Simulation summary

Within r2SCAN, Rh12NiFe3 (P4/mmm) is found to have a formation energy from the elements of -0.1 eV atom⁻¹.
Within the Boltzmann equation for a metal (on r2SCAN's electron-phonon coupling, with PBEsol's spin-orbit correction), LiAu3 (Pm-3m) is found to have an electron MFP at room temperature (r²SCAN, incl. SOC correction if any) of 18.9 nm, a ρph(300 K) from r2SCAN with any SOC correction of 9.65 uOhm cm, a r2SCAN Drude scattering time τ of electrons at room temperature, including any SOC correction of 14.6 fs, a ratio of worst-direction to best-direction resistivity in r2SCAN, after any SOC correction of 1.00 and a lowest principal value of ρe-ph at room temperature from r2SCAN with any correction for spin-orbit interaction of 9.65 uOhm cm.
CdI2-type TiCl2 (P-3m1) was studied in vdW-DF-cx, where its net spin moment equals 0.0 μB per atom.
Within r2SCAN, GaMnCu2Se4 (I-4) is found to have an electron occupation of the 3d subshell per copper atom of 9.7, a centre of gravity of the occupied Cu 3d states with respect to the Fermi energy of -2.05 eV, an electron occupation of the 3d subshell per manganese atom of 5.3, a centre of gravity of the occupied Mn 3d states with respect to the Fermi energy of -3.08 eV, an electron occupation of the 4s subshell per gallium atom of 1.1 and a centre of gravity of the occupied Ga 4s states with respect to the Fermi energy of -7.72 eV.
Au3Ni12Co (P4/mmm) was studied in PBEsol, where its volume equals 12 Å³/atom.
Within PBEsol, PbSrBaF6 (Imm2) (uniaxial strain ε = -2% along [100]) is found to have an E(ε) − E(0) of 1.690 meV per atom and a uniaxial stress (tension positive) of -1.422 GPa.
Within r2SCAN+SOC, AlIn2N2As(100) (Imm2) (9.2-Å-thick slab) is found to have a γ_surf of 1.0 J/m².
Ni3PtFe (Imm2) (at the lattice parameters of FeCoNi3) was studied in HSE06, where its net spin moment equals 1.1 μB per atom.
Within r2SCAN, CuBi3Ba4O12 (Im-3m) (remark: has imaginary modes; without LO-TO splitting) is found to have a maximum zone-center phonon frequency (no LO-TO splitting) of 576 cm^-1.
Within r2SCAN, Al2AuPd2 (Cmc21) is found to have a hyperbolic bandwidth of 0.00 eV and an average interband ε₂ between 800 and 2500 nm of 35.
L10 CuAu (P4/mmm) (uniaxial strain ε = -1% along [110]) was studied in TPSS, where its mean density of states in a window of roughly ±0.2 eV centred on EF equals 0.296 states/eV per atom, its mean Fermi speed equals 9.404 10⁵ m/s, its E(ε) − E(0) equals 0.396 meV per atom and its uniaxial stress (tension positive) equals -0.767 GPa.
amorphous silicon boron germanium lithium oxide (B/(Si+B+Ge+Li) = 0.25, Ge/(Si+B+Ge+Li) = 0.1, Li/(Si+B+Ge+Li) = 0.09) was studied in r2SCAN+rVV10 (remark: a learned potential made the glass), where its Cahill minimum lattice thermal conductivity at room temperature equals 0.94 W/m·K, its Cahill-Pohl minimum thermal conductivity at high temperature equals 1.0 W/m·K, its compressional wave velocity equals 4.98 km s⁻¹ and its transverse sound speed cT equals 2.96 km s⁻¹.
Within r2SCAN, Hf9Zn8N18 (P3m1) is found to have a formation energy from the elements of -1.1 eV atom⁻¹.
Within the study of adsorption in HSE06+D4 (starting from r2SCAN's structures), the (0001) surface of CaCu5-type LaCu5 (P6/mmm) is found to have a HSE06-D4 Ead of H of -0.829 eV.
BaSrZn (F-43m) was studied in PET-MAD-S 1.6 (machine-learned potential), where its formation energy from the elements equals 0.0 eV atom⁻¹.
AuLiSr2O4 (P4/mmm) was studied in PBEsol, where its Debye temperature from elastic constants equals 381.3 K.
Within r2SCAN+U, MgCdCr4O8 (F-43m) is found to have an energy above the hull (EAH) of 12 meV per atom and a volumetric mass density of 5.13 g cm⁻³.
C8H9NO9Zn (P-1) was studied in r2SCAN+rVV10, where its formation energy from the elements equals -0.7 eV atom⁻¹.
Within r2SCAN+rVV10, LaRuF7 (Cmmm) (remark: the magnetic order is undecided) is found to have a largest site-resolved magnetic moment of 1.15 Bohr magnetons, a magnetisation μ0M of 0.00 T, an unsigned degree of spin polarisation at EF of 0.00 % and an energy by which FM order is favored over the best competing order of -1 meV per magnetic atom.
Within HSE06, TiZrK2O6 (P2/m) (2/2 superlattice) (remark: doubtful) is found to have a hole effective mass (harmonic mean over directions) of 4.267 m0.
Within r2SCAN+rVV10, AlH5 (P2/m) is found to have an EFG tensor eigenvalue Vzz for Al of -1.04 ×10²¹ V/m², an asymmetry parameter of the electric field gradient at Al of 0.02, an Al quadrupolar coupling magnitude of 3.70 MHz and a highest Al NQR frequency of 1.11 MHz.
Cr4WHf (F-43m) was studied in r2SCAN, where its DOS(EF) equals 0.80 per eV per atom.
Holes in the valence band of Bi3AsS3 (P21/m) was studied in HSE06+SOC, where its S (300 K, doping 1e+18 cm⁻³) equals 116 μV/K, its S (300 K, doping 1e+19 cm⁻³) equals 198 μV/K, its S (300 K, doping 1e+20 cm⁻³) equals 83 μV/K and its S (300 K, doping 1e+21 cm⁻³) equals 33 μV/K.
Within r2SCAN+SOC, NbZrBi3O9 (P21) is found to have a r2SCAN gap with SOC of 2.86 eV.